monoclinic Sb2AsSe2 (C2/m) by r²SCAN+D4 -> unit-cell volume (20 atoms) 536.0 Å³
orthorhombic CoNiInSb (Pmn2_1) by DFT (PBEsol) -> unit cell volume 125.5 Å³, number of atoms in the cell 8, volume per atom 15.69 Å³
2H-BaMnO3 (P6_3/mmc) by r²SCAN+rVV10 -> volume of the conventional unit cell 133.5 Å³, number of atoms in the cell 10
cubic PtSi2 (Fm-3m) by DFT (r2SCAN) -> conventional cell volume 191.5 Å³, number of atoms in the cell 12
Zr3Co (Cmcm) by DFT (PBEsol) -> volume of the unit cell 304.3 Å³, number of formula units Z 4
NbFePt2 (P4/mmm) by DFT (r2SCAN) -> volume of the unit cell 60.28 Å³, number of atoms in the cell 4
orthorhombic InAlPSb (Pmm2) by hybrid DFT (HSE06) -> unit cell volume 216.4 Å³, number of formula units Z 2
triclinic HoCCl6 (P-1) by r²SCAN+rVV10 -> unit cell volume 2129 Å³, number of atoms in the cell 80
GdNpPO (Pmc21) by DFT (r2SCAN) -> unit cell volume 187.8 Å³, number of formula units Z 2
rhombohedral Rb2CrMoN4 (R3) by DFT (r2SCAN) -> unit cell volume (hexagonal axes, 24 atoms) 424.6 Å³, volume per atom 17.69 Å³
tetragonal CaHfNi2 (P4/mmm) by WC -> volume of the conventional unit cell 70.33 Å³, number of formula units Z 1
trigonal SiGe (P3m1) by PET-OMAD-S (machine-learned potential) -> conventional cell volume 170.0 Å³, number of formula units Z 4, volume per atom 21.25 Å³
Ti2Pt2GeSi (R3m) by MACE-MPA-0 (machine-learned potential) -> unit cell volume (hexagonal axes) 315.8 Å³, number of formula units Z 3, volume per atom 17.54 Å³
c-Na3PSe4 by DFT (r2SCAN) -> cell volume (Z = 2) 390.4 Å³
rhombohedral PdZn (R-3m) by DFT (PBE) -> unit cell volume (hexagonal axes, 6 atoms) 88.71 Å³
monoclinic MgGeSbAsO8 (Cm) by hybrid DFT (HSE06) -> unit cell volume (24 atoms) 288.1 Å³